r²SCAN+rVV10 shifted to the HSE06 gap gives C24H44Cu2O10 in P-1 a principal refractive index at 589 nm (38° from b) of 1.53, a refractive index (589 nm, 39° from c) of 1.55 and a n (λ = 589 nm, E at 18° to a) of 1.56.
r²SCAN shifted to the HSE06 gap gives Mo1 Na2 O12 Te4 in C2/c a b-axis refractive index at 589 nm of 2.12, a n (λ = 589 nm, E at 11° to a) of 2.18 and a refractive index (589 nm, 25° from c) of 2.26.
r²SCAN+rVV10 shifted to the HSE06 gap predicts that Ag3 Cs1 Dy2 Te5 in Cmcm has a refractive index for 589 nm light polarised parallel to the a-axis of 3.51, a b-axis refractive index at 589 nm of 3.41 and a c-axis refractive index at 589 nm of 3.63.
r²SCAN shifted to the HSE06 gap predicts that Ag2 Hg1 O4 in I41/a has a refractive index perpendicular to the c axis at 589 nm of 3.19 and a c-axis refractive index at 589 nm of 3.71.
r²SCAN shifted to the HSE06 gap gives Ca1 P2 Sr1 Zn1 in Cmc21 a refractive index for 589 nm light polarised parallel to the a-axis of 3.43, a b-axis refractive index at 589 nm of 3.43 and a c-axis refractive index at 589 nm of 3.40.
r²SCAN shifted to the HSE06 gap gives CaZn2(O2)(PO4)2 in Pbcn a refractive index for 589 nm light polarised parallel to the a-axis of 1.60, a b-axis refractive index at 589 nm of 1.61 and a c-axis refractive index at 589 nm of 1.59.
r²SCAN shifted to the HSE06 gap predicts that Ga2 Se6 Zn3 in R3 has a refractive index perpendicular to the c axis at 589 nm of 2.70 and a c-axis refractive index at 589 nm of 2.75.
r²SCAN shifted to the HSE06 gap predicts that Cu1 La1 O1 Se1 in P4/nmm has a refractive index perpendicular to the c axis at 589 nm of 2.77 and a c-axis refractive index at 589 nm of 2.63.
r²SCAN+rVV10 shifted to the HSE06 gap gives Rb2MgNpS4 in P2/m a refractive index (589 nm, 34° from c) of 2.13, a b-axis refractive index at 589 nm of 2.25 and a n (λ = 589 nm, E at 17° to a) of 2.31.
r²SCAN+U+rVV10 shifted to the HSE06 gap gives CdMnH2F8 in C2/m a b-axis refractive index at 589 nm of 1.52, a n (λ = 589 nm, E at 6° to a) of 1.57 and a n(589 nm) nearly ⊥ ab of 1.63.
r²SCAN shifted to the HSE06 gap gives Cu1 O6 Ra1 Si2 in I4/mmm a refractive index perpendicular to the c axis at 589 nm of 1.71 and a c-axis refractive index at 589 nm of 1.66.
r²SCAN shifted to the HSE06 gap gives AcGaTiO5 in C2/c a refractive index at 589 nm nearly parallel to a* of 2.08, a b-axis refractive index at 589 nm of 2.08 and a refractive index (589 nm, 9° from c) of 2.17.